Computed values

compound, symmetry, system, method, remark, highest phonon energy [meV]
AgLaCaSi3, #69, -, r²SCAN, -, 55
Al6Ga2Co, #189, -, r²SCAN, -, 43
dysprosium dialuminide, #227, -, r²SCAN, -, 49
AlCu4Y, #65, -, r²SCAN, -, 45
IrRhTa6, #200, -, PBEsol with spin–orbit coupling, -, 33
Sc3As2Te, P63/mmc, -, r²SCAN, -, 34
Ta2MoRh, Fm-3m, -, PBEsol with spin–orbit coupling, -, 29
chalcopyrite AgAlS2, I-42d, holes, PBEsol on HSE06 bands with spin–orbit coupling, "At their thermal speed the carriers would travel less than 0.5 nm between collisions, so transport in bands, which the calculation assumes, doesn't hold", 61
iridium monoboride, #63, -, r²SCAN, -, 88
Ga2Y2Te, #166, -, PBEsol with spin–orbit coupling, -, 32
BaPt3Cu2, P6/mmm, -, r²SCAN, -, 31
Lu3BC3, #63, -, r²SCAN, -, 180
AlCr3Nb2, #166, -, r²SCAN, -, 61